DFT results

SrNiIrP2 [I-4m2, No. 119]
functional: r²SCAN
cell volume: 179.3 Å³
number of formula units Z: 2

ScInGaN3 [C2/m, No. 12]
functional: PET-OMat-S (machine-learned potential)
cell volume: 275.6 Å³
number of atoms in the cell: 24
volume per atom: 11.48 Å³

YScCo2Ga [Imm2, No. 44]
functional: r²SCAN
unit cell volume: 171.3 Å³
number of formula units Z: 2

CsRbNb2Cl6 [Fm-3m]
functional: r²SCAN+rVV10
unit cell volume: 1062 Å³
number of atoms in the cell: 40
volume per atom: 26.55 Å³

Bi8W4Te2O29 [P1]
functional: r²SCAN+U
conventional cell volume: 594.7 Å³
number of formula units Z: 1

La3Hf2N6 [I4/mmm]
functional: GGA-PBEsol
unit-cell volume: 343.9 Å³
number of atoms in the cell: 22
volume per atom: 15.63 Å³

PbF2 [Fm-3m]
functional: PET-OMAD-S (machine-learned potential)
unit-cell volume (12 atoms): 205.3 Å³
volume per atom: 17.10 Å³

BeSe [Fm-3m]
functional: PET-OMat-S (machine-learned potential)
cell volume: 119.2 Å³
number of formula units Z: 4

ordered In0.75Ga0.25Te [Pmmm, No. 47]
functional: GGA-PBEsol
cell volume V (8 atoms): 225.2 Å³

tungstic oxide (WO3) [P6/mmm, No. 191]
functional: r²SCAN
conventional cell volume (4 atoms): 42.79 Å³
volume per atom: 10.70 Å³

Ta2NbN3 [P-62m]
functional: GGA-PBEsol
cell volume (6 atoms): 67.16 Å³
volume per atom: 11.19 Å³

CdBeS2 [I-42d]
functional: r²SCAN+rVV10
unit cell volume: 301.4 Å³
number of formula units Z: 4
volume per atom: 18.84 Å³

TiMoC [I-4m2, No. 119]
functional: MACE-MPA-0 (machine-learned potential)
cell volume (12 atoms): 156.3 Å³
volume per atom: 13.03 Å³

Cd3Se2Te [P3m1, No. 156]
functional: r²SCAN0
volume of the unit cell: 366.2 Å³
number of atoms in the cell: 12

GeSi3 [Cm]
functional: PET-MAD-S 1.6 (machine-learned potential)
unit-cell volume: 332.1 Å³
number of formula units Z: 4

Y3GaC [Pm-3m, No. 221]
functional: SevenNet-l3i5 (machine-learned potential)
volume of the unit cell: 115.6 Å³
number of atoms in the cell: 5
volume per atom: 23.12 Å³

HfZr4 [I4/m, No. 87]
functional: HSE
unit cell volume: 233.1 Å³
number of formula units Z: 2
volume per atom: 23.31 Å³

SrAgTeF [P4/nmm, No. 129]
functional: r²SCAN
unit cell volume: 182.0 Å³
number of formula units Z: 2

Ta2W3Ru4 [P-3m1]
functional: r²SCAN
volume of the conventional unit cell: 139.9 Å³
number of formula units Z: 1

Zr2NbSb [P4/mmm, No. 123]
functional: N12
unit-cell volume: 81.41 Å³
number of atoms in the cell: 4

ScPtF6 [P-1, No. 2]
functional: GGA-PBEsol
volume of the conventional unit cell: 115.4 Å³
number of atoms in the cell: 8
volume per atom: 14.43 Å³

BaEuCu2Se2F2 [P4mm, No. 99]
functional: GGA-PBEsol
volume of the unit cell (Z = 1): 145.9 Å³

Ge3Si2C [P3m1, No. 156]
functional: GGA-PBEsol
unit cell volume: 216.7 Å³
number of formula units Z: 2

AsGa3N4 [P3m1, No. 156]
functional: PET-OMat-S (machine-learned potential)
cell volume V (8 atoms): 103.0 Å³

Be2SeS [P-4m2]
functional: rSCAN
unit cell volume: 63.11 Å³
number of formula units Z: 1

Ba4SnS5 [I4/m]
functional: PET-OMat-S (machine-learned potential)
volume of the unit cell: 640.0 Å³
number of formula units Z: 2

NiC4N6 [P42/mnm]
functional: r²SCAN
volume of the unit cell (Z = 2): 323.0 Å³

M-carbon (C)
functional: r²SCAN
unit cell volume (16 atoms): 94.81 Å³

MgHfIrIn [F-43m, No. 216]
functional: GGA-PBEsol
unit cell volume: 286.2 Å³
number of formula units Z: 4

hexagonal FeNiGe
functional: PET-OMat-S (machine-learned potential)
unit cell volume: 72.84 Å³
number of formula units Z: 2
volume per atom: 12.14 Å³

aluminium antimonide (AlSb) [P42/mnm, No. 136]
functional: r²SCAN
cell volume V: 247.8 Å³
number of atoms in the cell: 8
volume per atom: 30.97 Å³

CoNiAuAgSn4 [Cm, No. 8]
functional: HSE
cell volume V (Z = 2): 310.7 Å³